Ni2Te in P-3m1; r²SCAN+rVV10; cell volume V: 101.8 Å³; number of formula units Z: 2; volume per atom: 16.96 Å³
CaY2InO in P4/mmm; SevenNet-0 (machine-learned potential); cell volume: 109.7 Å³; number of atoms in the cell: 5
Mg2H2O3 in P-3m1; r²SCAN+D3(BJ); volume of the conventional unit cell (Z = 1): 57.54 Å³
WTcCl6 in C2; r²SCAN+U+rVV10; unit cell volume: 369.9 Å³; number of formula units Z: 2
GaAl2P2As in Imm2; PET-OMat-S (machine-learned potential); cell volume (Z = 2): 260.9 Å³
CoAuCu4Sn6 in P-3m1; DFT-r2SCAN; unit cell volume: 226.7 Å³; number of atoms in the cell: 12; volume per atom: 18.89 Å³
ordered Mg0.25Cd0.25Zn0.5O in Cmmm; DFT-r2SCAN; unit cell volume (16 atoms): 167.6 Å³; volume per atom: 10.48 Å³
Fe2Ga2Te5 in P-3m1; rVV10 (remark: not the ground state); unit cell volume (Z = 1): 248.9 Å³; volume per atom: 27.66 Å³
MgSc2Sn2 in P4/mbm; r²SCAN+rVV10; unit cell volume (10 atoms): 230.8 Å³; volume per atom: 23.08 Å³
MgNiTi2O6 in R3; r²SCAN+U; cell volume V (hexagonal axes): 305.7 Å³; number of formula units Z: 3
Nb5V2 in R-3m; DFT-r2SCAN; cell volume V (hexagonal axes, 21 atoms): 350.6 Å³
TcIrAl3 in Cmcm; DFT-r2SCAN; unit cell volume: 275.6 Å³; number of formula units Z: 4
AlN in F-43m; DFT-PBEsol; cell volume V: 83.90 Å³; number of atoms in the cell: 8; volume per atom: 10.49 Å³
PdAu3H in P4/nmm; DFT-r2SCAN; cell volume (10 atoms): 140.7 Å³; volume per atom: 14.07 Å³
LuHOSe in P2_1/m; DFT-r2SCAN; cell volume: 126.8 Å³; number of atoms in the cell: 8
Y2OsNiSi3Ge in Pm; DFT-PBEsol; unit-cell volume: 136.7 Å³; number of atoms in the cell: 8
WMnNiAl in F-43m; rMS-RPBEl; cell volume V (Z = 4): 202.3 Å³
RbLiTe in P6_3/mmc; DFT-HSE06; unit cell volume: 205.3 Å³; number of atoms in the cell: 6; volume per atom: 34.21 Å³
Zr3Cu in Pm-3m; PET-OMat-S (machine-learned potential); cell volume: 80.34 Å³; number of atoms in the cell: 4; volume per atom: 20.09 Å³
LaAlO3 in P3m1; DFT (LDA); unit cell volume (5 atoms): 63.04 Å³
TbPd2P2 in I4/mmm; DFT-r2SCAN; cell volume V (10 atoms): 164.6 Å³
Ge2Pb5C in Pmm2; HISS (remark: doubtful: it relaxed to a cell whose proportions differ from the given one's by over 8%); unit-cell volume: 217.7 Å³; number of atoms in the cell: 8
Ti5Al2C3 in R-3m; DFT-r2SCAN; unit cell volume (hexagonal axes): 394.5 Å³; number of formula units Z: 3
Bi2SbAsSeTe5 in Pm; PET-OMAD-S+D3(BJ) (machine-learned potential); cell volume V: 286.4 Å³; number of formula units Z: 1; volume per atom: 28.64 Å³
HfSn3O8 in I-42m; DFT-PBEsol; unit cell volume: 271.3 Å³; number of atoms in the cell: 24
wurtzite MgTe; MACE-MPA-0 (machine-learned potential); conventional cell volume: 137.9 Å³; number of formula units Z: 2
AuSn4InSb4 in P2; DFT-PBEsol; volume of the conventional unit cell: 264.4 Å³; number of atoms in the cell: 10; volume per atom: 26.44 Å³
MgHgZnSe3 in P3m1; DFT (LDA); volume of the unit cell: 151.2 Å³; number of formula units Z: 1; volume per atom: 25.21 Å³
Ti3Ag in Pm-3m; SevenNet-l3i5 (machine-learned potential); unit cell volume (4 atoms): 68.86 Å³; volume per atom: 17.21 Å³
Si3As4 in P-43m; DFT-r2SCAN; volume of the conventional unit cell (7 atoms): 151.6 Å³
ScCuV2O7 in C2; DFT-r2SCAN; conventional cell volume: 278.7 Å³; number of atoms in the cell: 22
TiFeIrSn in F-43m; DFT-r2SCAN; unit cell volume (16 atoms): 243.5 Å³